Computed values

Compound, Symmetry, Case, Theory, Result
tetragonal Ca4MgF10, #87, p-type transport, HSE06 with spin–orbit coupling, peak relaxation-time-normalized power factor at 300 K 29 ×10¹⁰ W/(m K² s); peak relaxation-time-normalized power factor at 600 K 46 ×10¹⁰ W/(m K² s); peak relaxation-time-normalized power factor at 900 K 51 ×10¹⁰ W/(m K² s)
orthorhombic MgHfSe3, #70, -, HSE06, calculated electronic band gap 1.75 eV
tetragonal Ga13Sb8P5, #82, -, r2SCAN, magnetization M 0.00 μB/atom
itsiite (Ba2CaSi4B2O14), -, conduction-band electrons, r²SCAN with spin–orbit coupling, Seebeck coefficient at 900 K and a carrier concentration of 1e+18 cm⁻³ -560 uV/K; Seebeck coefficient at 900 K and a carrier concentration of 1e+19 cm⁻³ -363 uV/K; Seebeck coefficient at 900 K and a carrier concentration of 1e+20 cm⁻³ -176 uV/K